Computed values

- Ba₂Ag₅AmS₆ (space group C2/m, no. 12): DFT (r2SCAN) principal component of the electric field gradient at the barium site 2.49 ×10²¹ V/m², barium electric field gradient (EFG) asymmetry parameter 0.08, absolute value of the nuclear quadrupole coupling constant of barium 14.2 MHz, maximum barium nuclear quadrupole resonance (NQR) frequency 7.11 MHz
- Y3MgAg2 (space group P4/mmm): DFT (r2SCAN) principal component of the electric field gradient at the magnesium site 0.06 ×10²¹ V/m², magnesium electric field gradient (EFG) asymmetry parameter 0.00, absolute value of the nuclear quadrupole coupling constant of magnesium 0.266 MHz, maximum magnesium nuclear quadrupole resonance (NQR) frequency 0.080 MHz, principal component of the electric field gradient at the silver site -1.43 ×10²¹ V/m², silver electric field gradient (EFG) asymmetry parameter 0.00
- K₃NaMgCl₆ (space group R3̄c, no. 167): r2SCAN+rVV10 principal component of the electric field gradient at the chlorine site 3.48 ×10²¹ V/m², chlorine electric field gradient (EFG) asymmetry parameter 0.30, absolute value of the nuclear quadrupole coupling constant of chlorine 6.87 MHz, maximum chlorine nuclear quadrupole resonance (NQR) frequency 3.49 MHz
- TmVO₄ (space group I4₁/a, no. 88): DFT (r2SCAN) principal component of the electric field gradient at the vanadium site 5.48 ×10²¹ V/m², vanadium electric field gradient (EFG) asymmetry parameter 0.00, absolute value of the nuclear quadrupole coupling constant of vanadium 6.89 MHz, maximum vanadium nuclear quadrupole resonance (NQR) frequency 1.48 MHz, principal component of the electric field gradient at the oxygen site 3.16 ×10²¹ V/m², oxygen electric field gradient (EFG) asymmetry parameter 0.55
- LuNiO₃ perovskite (space group P2₁/c, no. 14): r2SCAN+U principal component of the electric field gradient at the lutetium site -17.0 ×10²¹ V/m², lutetium electric field gradient (EFG) asymmetry parameter 0.44, absolute value of the nuclear quadrupole coupling constant of lutetium 1431 MHz, maximum lutetium nuclear quadrupole resonance (NQR) frequency 300 MHz
- AgZnIrF₆ (space group P3̄1c, no. 163): DFT (r2SCAN) principal component of the electric field gradient at the fluorine site 12.8 ×10²¹ V/m², fluorine electric field gradient (EFG) asymmetry parameter 0.83
- Cs₄(HSeO₄)₂(H₃AsO₄)(SeO₄) (space group P2₁, no. 4): DFT (r2SCAN) principal component of the electric field gradient at the arsenic site -9.16 ×10²¹ V/m², arsenic electric field gradient (EFG) asymmetry parameter 0.12, absolute value of the nuclear quadrupole coupling constant of arsenic 68.9 MHz, maximum arsenic nuclear quadrupole resonance (NQR) frequency 34.5 MHz
- Cs2TlInI6 (space group R-3): r2SCAN+rVV10 principal component of the electric field gradient at the cesium site 2.01 ×10²¹ V/m², cesium electric field gradient (EFG) asymmetry parameter 0.00, absolute value of the nuclear quadrupole coupling constant of cesium 0.167 MHz, maximum cesium nuclear quadrupole resonance (NQR) frequency 0.036 MHz, principal component of the electric field gradient at the thallium site 4.50 ×10²¹ V/m², thallium electric field gradient (EFG) asymmetry parameter 0.00
- Sr2Zr2Sb2OF2 (space group I4/mmm): DFT (r2SCAN) principal component of the electric field gradient at the oxygen site -0.68 ×10²¹ V/m², oxygen electric field gradient (EFG) asymmetry parameter 0.67, absolute value of the nuclear quadrupole coupling constant of oxygen 0.422 MHz, maximum oxygen nuclear quadrupole resonance (NQR) frequency 0.118 MHz, principal component of the electric field gradient at the fluorine site -0.65 ×10²¹ V/m², fluorine electric field gradient (EFG) asymmetry parameter 0.13
- Cu₃Ag₂Au₂ (space group C2/m, no. 12): DFT (r2SCAN) principal component of the electric field gradient at the silver site -1.18 ×10²¹ V/m², silver electric field gradient (EFG) asymmetry parameter 0.33
- CsN2H5S2O6 (space group P212121): r2SCAN+rVV10 principal component of the electric field gradient at the cesium site 2.38 ×10²¹ V/m², cesium electric field gradient (EFG) asymmetry parameter 0.36, absolute value of the nuclear quadrupole coupling constant of cesium 0.197 MHz, maximum cesium nuclear quadrupole resonance (NQR) frequency 0.042 MHz
- Sc₂Ru₂In (space group Immm, no. 71): DFT (r2SCAN) principal component of the electric field gradient at the scandium site -2.57 ×10²¹ V/m², scandium electric field gradient (EFG) asymmetry parameter 0.06, absolute value of the nuclear quadrupole coupling constant of scandium 13.7 MHz, maximum scandium nuclear quadrupole resonance (NQR) frequency 2.93 MHz, principal component of the electric field gradient at the ruthenium site -2.16 ×10²¹ V/m², ruthenium electric field gradient (EFG) asymmetry parameter 0.09